Task: estimate the a learned potential, quasi-harmonic to first order, at constant pressure, on a structure that the potential relaxed and DFT didn't result for W2Te3O15 in R-3c, #167.
Answer: heat capacity at constant pressure at 300 K by a learned potential 356 J/(mol K)

Q: What does a learned potential, harmonic, at constant volume, on a structure that the potential relaxed and DFT didn't give for Ta3BTe3 in P63/m, #176 (element: Te)?
A: The harmonic heat capacity at 298 K by a learned potential is 161.0 J/(mol K).

Q: What does r2SCAN, harmonic, at constant volume give for Rb3CuC4 in R-3m, #166?
A: The harmonic heat capacity at 298 K by r2SCAN is 168.0 J/(mol K).

Task: estimate the a learned potential, quasi-harmonic to first order, at constant pressure, on a structure that the potential relaxed and DFT didn't result for Li2RhBi in F-43m.
Answer: heat capacity at constant pressure at 300 K by a learned potential 92.0 J/(mol K)

Q: What does PBEsol give for AlB2-type ScB2?
A: The lowest optical phonon at the zone centre (negative if imaginary) is 427.7 cm⁻¹, the mean linear thermal expansion coefficient at 300 K is 5.652 10⁻⁶/K, the thermal expansion coefficient across the c axis at 300 K is 4.309 10⁻⁶/K, the thermal expansion coefficient along the c axis at 300 K is 8.339 10⁻⁶/K, the mean Grüneisen parameter at 300 K is 1.235 and the heat capacity at constant pressure at 300 K is 48.84 J/(mol K).
Experiment gives it a linear thermal expansion coefficient of 7.1 10⁻⁶/K (293 to 873 K, average over directions) and a linear thermal expansion coefficient of 4.9 10⁻⁶/K (along c, 303 to 1373 K).

Task: estimate the PBEsol result for KI in Fm-3m, #225.
Answer: mean linear thermal expansion coefficient at 300 K 39.12 10⁻⁶/K, mean Grüneisen parameter at 300 K 1.551, heat capacity at constant pressure at 300 K 51.94 J/(mol K) and entropy at 298.15 K 105.86 J/(mol K)
Measurements on KI (Fm-3m) find a linear thermal expansion coefficient of 42 10⁻⁶/K (single crystal), a Grüneisen parameter of 1.63 (298 K, thermal expansion), a heat capacity of 52.98 J/(mol K) (cubic) and a standard entropy of 106.3 J/(mol K) (cubic, 298 K).

Task: estimate the PBEsol result for alpha-CuGaO2.
Answer: lowest optical phonon at the zone centre (negative if imaginary) 130.6 cm⁻¹, mean linear thermal expansion coefficient at 300 K 6.908 10⁻⁶/K, thermal expansion coefficient across the c axis at 300 K 9.290 10⁻⁶/K, mean Grüneisen parameter at 300 K 1.107, heat capacity at constant pressure at 300 K 78.20 J/(mol K) and entropy at 298.15 K 83.20 J/(mol K)
As measured, it has a standard entropy of 83.3 J/(mol K) (298 K).

Q: What does PBEsol, quasi-harmonic to first order, at constant pressure, with the electrons' part, if any give for CuGaGe2P4 in I-4, #82?
A: The heat capacity at constant pressure at 300 K by PBEsol is 175.2 J/(mol K).

Task: estimate the self-consistent phonons (a learned potential corrected by r2SCAN, on DFT's structure as the potential relaxed it when warm) result for chalcopyrite CuInS2 in I-42d, #122 (temperature: 300).
Answer: vibrational free energy at 300 K by SCPH in a potential corrected to r2SCAN -18.7 meV per atom, vibrational entropy at 300 K by SCPH in a potential corrected to r2SCAN 132.8 J/(mol K), temperature from which it is stable by SCPH in a potential corrected to r2SCAN 0.0 K and anharmonicity σ, without zero-point motion, at 300 K by SCPH in a potential corrected to r2SCAN 0.27

Q: What does PBEsol, quasi-harmonic to first order, at constant pressure give for CsTlHfO3 in Cmcm, #63?
A: The heat capacity at constant pressure at 300 K by PBEsol is 131.4 J/(mol K).

Task: estimate the PET-OMAD, harmonic, on a structure that the potential relaxed and DFT didn't result for Ba2Ru2B2H in P-4m2, #115.
Answer: ratio of the lowest phonon gap's upper edge to its lower (1 if there is no gap) by a learned potential 1.56, zero-point energy by a learned potential 58.8 meV per atom and vibrational entropy at 298 K by a learned potential 196.7 J/(mol K)

Q: What does PET-OMat, quasi-harmonic to first order, at constant pressure, on a structure that the potential relaxed and DFT didn't give for LaCuSi in P63/mmc, #194?
A: The heat capacity at constant pressure at 300 K by a learned potential is 72.9 J/(mol K).

Task: estimate the PBEsol result for CdTe.
Answer: mean linear thermal expansion coefficient at 300 K 5.265 10⁻⁶/K, mean Grüneisen parameter at 300 K 0.557, heat capacity at constant pressure at 300 K 48.82 J/(mol K) and entropy at 298.15 K 95.02 J/(mol K)
In the lab, it shows a linear thermal expansion coefficient of 4.9 10⁻⁶/K (300 K), a Grüneisen parameter of -0.85 (limit T to 0 K, from thermal data), a heat capacity of 50.21 J/(mol K) (298.15 K) and a standard entropy of 100 J/(mol K) (single crystal, 298 K).

Q: What does PET-OMAD-S (machine-learned potential) give for Pd?
A: The mean linear thermal expansion coefficient at 300 K is 13.03 10⁻⁶/K, the mean Grüneisen parameter at 300 K is 2.958, the heat capacity at constant pressure at 300 K is 24.65 J/(mol K) and the entropy at 298.15 K is 35.51 J/(mol K).
As measured, it has a linear thermal expansion coefficient of 11.7 10⁻⁶/K (cold worked), a Grüneisen parameter of 2.23 (fcc), a heat capacity of 26.1 J/(mol K) (fcc, 298 K) and a standard entropy of 8.9 cal/(mol K) (298 K).

Q: What does PET-OMAD-S (machine-learned potential) give for cubic Li2S?
A: The lowest optical phonon at the zone centre (negative if imaginary) is 331.2 cm⁻¹, the mean linear thermal expansion coefficient at 300 K is 25.67 10⁻⁶/K, the mean Grüneisen parameter at 300 K is 1.312, the heat capacity at constant pressure at 300 K is 64.53 J/(mol K) and the entropy at 298.15 K is 60.06 J/(mol K).
Experimentally, it has a standard entropy of 60.7 J/(mol K) (cubic, 298 K).

Task: estimate the PET-OMat, harmonic (on a structure that the potential relaxed and DFT didn't) result for TaH in Cmc21, #36 (element: H).
Answer: ratio of the lowest phonon gap's upper edge to its lower (1 if there is no gap) by a learned potential 5.38, zero-point energy by a learned potential 131.8 meV per atom, vibrational entropy at 298 K by a learned potential 40.4 J/(mol K), harmonic heat capacity at 298 K by a learned potential 26.2 J/(mol K), mean frequency of H's vibrations by a learned potential 1291 cm⁻¹ and root-mean-square displacement of H along one axis at 298 K by a learned potential 0.129 Å

Q: What does PBEsol, quasi-harmonic to first order, at constant pressure, with the electrons' part, if any give for Tb2RuIn in Fm-3m, #225?
A: The heat capacity at constant pressure at 300 K by PBEsol is 101.2 J/(mol K).

Q: What does r2SCAN+rVV10, harmonic, at constant volume give for PrPt4B in P6/mmm, #191?
A: The harmonic heat capacity at 298 K by r2SCAN is 137.4 J/(mol K).

Task: estimate the PET-OMAD-S (machine-learned potential) result for SrAs2O6 in P-31m, #162.
Answer: lowest optical phonon at the zone centre (negative if imaginary) 123.3 cm⁻¹, mean linear thermal expansion coefficient at 300 K 5.769 10⁻⁶/K, mean Grüneisen parameter at 300 K 0.776, heat capacity at constant pressure at 300 K 162.27 J/(mol K) and entropy at 298.15 K 158.85 J/(mol K)

Task: estimate the a learned potential, harmonic, at constant volume, on a structure that the potential relaxed and DFT didn't result for Ca3CdCr8O16 in P-4m2, #115.
Answer: harmonic heat capacity at 298 K by a learned potential 515 J/(mol K)

Q: What does PBEsol, harmonic, at constant volume give for Mg3BeSe4 in I-42m?
A: The harmonic heat capacity at 298 K by PBEsol is 178.4 J/(mol K).

Q: What does a learned potential, harmonic, on a structure that the potential relaxed and DFT didn't give for Al2SiCN2 in P63mc, #186?
A: The ratio of the lowest phonon gap's upper edge to its lower (1 if there is no gap) by a learned potential is 1.09, the zero-point energy by a learned potential is 103.8 meV per atom and the vibrational entropy at 298 K by a learned potential is 55.8 J/(mol K).

Task: estimate the PET-MAD, quasi-harmonic to first order, at constant pressure, on a structure that the potential relaxed and DFT didn't result for KCuIn2S4 in I-4m2, #119.
Answer: heat capacity at constant pressure at 300 K by a learned potential 188.0 J/(mol K)

Task: estimate the PBEsol with the coupling to phonons result for PdBi in P63/mmc, #194.
Answer: Sommerfeld coefficient γ 3.40 mJ/(mol K²)
Experiment gives PdBi (monoclinic, P21) a Sommerfeld coefficient of 4.54 mJ/(mol K²) (single crystal, specific heat).

Task: estimate the PBEsol result for TlGaPAs in R3m.
Answer: entropy at 298.15 K 143.24 J/(mol K)

Task: estimate the PBEsol result for InAlSb2 in P3m1.
Answer: lowest optical phonon at the zone centre (negative if imaginary) 34.46 cm⁻¹, mean linear thermal expansion coefficient at 300 K 3.891 10⁻⁶/K, thermal expansion coefficient across the c axis at 300 K 3.588 10⁻⁶/K, thermal expansion coefficient along the c axis at 300 K 4.498 10⁻⁶/K, mean Grüneisen parameter at 300 K 0.454 and heat capacity at constant pressure at 300 K 94.32 J/(mol K)

Q: What does LDA give for fluorite-type BaCl2?
A: The mean linear thermal expansion coefficient at 300 K is 18.46 10⁻⁶/K, the mean Grüneisen parameter at 300 K is 1.642, the heat capacity at constant pressure at 300 K is 74.13 J/(mol K) and the entropy at 298.15 K is 117.60 J/(mol K).
As measured, BaCl2 (C23, Pnma) has a standard entropy of 125 J/(mol K) (298 K). As measured, BaCl2 (Pnma) has a heat capacity of 75.1 J/(mol K) (298.15 K).

Q: What does a learned potential, harmonic, at constant volume, on a structure that the potential relaxed and DFT didn't give for KZrBO4 in Pnma, #62?
A: The harmonic heat capacity at 298 K by a learned potential is 120.4 J/(mol K).

Task: estimate the PBEsol, harmonic, at constant volume result for YRu2Si2 in I4/mmm.
Answer: harmonic heat capacity at 298 K by PBEsol 109.5 J/(mol K)

Task: estimate the PBEsol result for fcc Ca in Fm-3m (at 6 GPa).
Answer: entropy at 298.15 K 37.23 J/(mol K)
In the lab, Ca (fcc, Fm-3m) at ambient pressure shows a standard entropy of 41.6 J/(mol K) (298 K).

Q: What does PET-OMAD, harmonic (on a structure that the potential relaxed and DFT didn't) give for SrAgAs in P63/mmc, #194 (element: Ag)?
A: The ratio of the lowest phonon gap's upper edge to its lower (1 if there is no gap) by a learned potential is 1.08, the zero-point energy by a learned potential is 21.1 meV per atom, the vibrational entropy at 298 K by a learned potential is 128.1 J/(mol K), the harmonic heat capacity at 298 K by a learned potential is 72.6 J/(mol K), the mean frequency of Ag's vibrations by a learned potential is 100 cm⁻¹ and the root-mean-square displacement of Ag along one axis at 298 K by a learned potential is 0.113 Å.

Task: estimate the PET-OMAD-S (machine-learned potential) result for LaRh2Si2 in I4/mmm.
Answer: lowest optical phonon at the zone centre (negative if imaginary) 118.0 cm⁻¹, mean linear thermal expansion coefficient at 300 K 4.933 10⁻⁶/K, mean Grüneisen parameter at 300 K 0.871, heat capacity at constant pressure at 300 K 113.60 J/(mol K) and entropy at 298.15 K 145.55 J/(mol K)